At the HSE level, NaH₂SeI [#51] shows a calculated layer band gap of 4.30 eV. At the r2SCAN+U level, bismuth copper oxide (BiCu₆O₈) [#225] shows a plasma frequency of 0.29 eV, a rms Fermi velocity of 1.14 ×10⁵ m/s and a resistivity times mean free path of 757 ×10⁻¹⁶ Ω m². At the r²SCAN level, YSc15Zr4 [P4/mmm] shows a states at the Fermi level per eV per atom of its element (Y 4d) of 1.52, a states at the Fermi level per eV per atom of its element (Sc 3d) of 0.68 and a states at the Fermi level per eV per atom of its element (Zr 4d) of 0.98. According to r²SCAN, SrCaZn2 [Amm2] (remark: metallic, and in good metals electrons carry most of the heat) has a bulk over shear modulus of 2.34, a longitudinal sound speed of 3.53 km/s, a transverse sound speed of 1.84 km/s, a mean sound speed of 2.06 km/s, a Debye temperature of 200 K and a minimum lattice thermal conductivity of 0.43 W/(m K). At the r²SCAN level, rubidium silver molybdenum oxide (Rb₃AgMo₂O₈) [#164] shows an electron density of states mass of 13 m_e, an effective density of conduction states at 300 K of 1.2e+21 per cm³, a distance to the next conduction band of 0.00 eV, a hole mass of 24 m_e, a hole density of states mass of 19 m_e and an effective density of valence states at 300 K of 2.1e+21 per cm³. According to LDA, the Ba-Pt-Au-Bi compound BaPtAuBi₂ [#11] has a calculated band gap of 0.00 eV. According to r²SCAN, chromium plutonium oxide (CrPuO₃) [#62] has a nearest neighbours (Cr–O) of 1.96 Å and a nearest neighbours (Pu–O) of 2.36 Å. According to r2SCAN+rVV10, K3NpTi2Te6 [C2/m] has a hole mass (along a) of 0.76 m_e, a hole mass (along b) of 1.1 m_e and a hole mass (normal to the ab plane) of 11 m_e. According to r2SCAN+D3(BJ), aluminum monotelluride (AlTe) [#12] has a volume of 31.4 Å³ per atom. According to r2SCAN+rVV10, C₁₂H₁₄CuN₄O₅ [#5] has an energy above hull of 169 meV/atom, a cohesive energy of 4.89 eV/atom and a density of 1.81 g/cm³. At the r2SCANh level, langasite-type BNGS shows a calculated band gap of 5.02 eV. According to r2SCAN+rVV10, YPoI [Pmmn] has a mean Bader basin volume (Y) of 16.7 Å³, a mean Bader basin volume (Po) of 49.5 Å³ and a mean Bader basin volume (I) of 51.0 Å³.